1. PdGe0.25Si0.75 (Pnma), random alloy: r²SCAN mixing enthalpy 3.8 meV atom⁻¹, regular-solution interaction parameter 0.040 eV per shared site, ρ_calc 8.00 g/cm³, excess volume relative to Vegard's law 0.1 %
2. Cu2SiSe0.75S2.25 (Cc), configurationally random alloy: r²SCAN mixing enthalpy 6.7 meV atom⁻¹, regular-solution interaction parameter 0.072 eV per shared site, ρ_calc 4.36 g/cm³, excess volume relative to Vegard's law -0.1 %
3. Ge0.625Cd0.375Se (Pnma), random alloy: r²SCAN+rVV10 (remark: The cell didn't keep the structure that is given, since its atoms moved up to 3.0 Å from their sites and it was strained by 4%, so its values are those of a distorted form) mixing enthalpy 64.5 meV atom⁻¹, regular-solution interaction parameter 0.550 eV per shared site, ρ_calc 5.50 g/cm³, excess volume relative to Vegard's law -1.8 %
4. Ni0.5Co0.5Ta2O6 (P42/mnm), random alloy: r²SCAN+U mixing enthalpy 0.1 meV atom⁻¹, regular-solution interaction parameter 0.005 eV per shared site, net spin magnetization 0.00 μ_B/atom, ρ_calc 8.36 g/cm³, excess volume relative to Vegard's law 0.0 %
5. Mn0.75Zr0.25Pt3 (Pm-3m), random alloy: r²SCAN mixing enthalpy -3.1 meV atom⁻¹, regular-solution interaction parameter -0.066 eV per shared site, net spin magnetization 0.89 μ_B/atom, ρ_calc 17.61 g/cm³, excess volume relative to Vegard's law 0.3 %
6. Ga0.75Al1.25O3 (R-3c), random alloy: r²SCAN mixing enthalpy 10.9 meV atom⁻¹, regular-solution interaction parameter 0.116 eV per shared site, ρ_calc 4.99 g/cm³, excess volume relative to Vegard's law 0.1 %
7. Sr1.5Ba1.5V2O8 (R-3m), configurationally random alloy: r²SCAN mixing enthalpy 8.6 meV atom⁻¹, regular-solution interaction parameter 0.149 eV per shared site, ρ_calc 4.83 g/cm³, excess volume relative to Vegard's law 0.3 %
8. (Y0.25Ca0.75)2Ru2O7 (Fd-3m), configurationally random alloy: r²SCAN mixing enthalpy -22.7 meV atom⁻¹, regular-solution interaction parameter -0.665 eV per shared site, net spin magnetization 0.00 μ_B/atom, ρ_calc 5.26 g/cm³, excess volume relative to Vegard's law 0.0 %
9. Ta0.5Ni0.5B (Cmcm), configurationally random alloy: r²SCAN mixing enthalpy 178.9 meV atom⁻¹, regular-solution interaction parameter 1.432 eV per shared site, ρ_calc 10.94 g/cm³, excess volume relative to Vegard's law 4.6 %
10. Nb3TeSe3 (P6_3/m), configurationally random alloy: r²SCAN+rVV10 mixing enthalpy 18.3 meV atom⁻¹, regular-solution interaction parameter 0.171 eV per shared site, ρ_calc 6.69 g/cm³, excess volume relative to Vegard's law 0.3 %
11. SrON (I4/mmm), configurationally random alloy: r²SCAN mixing enthalpy 129.3 meV atom⁻¹, regular-solution interaction parameter 0.776 eV per shared site, ρ_calc 4.33 g/cm³, excess volume relative to Vegard's law 2.5 %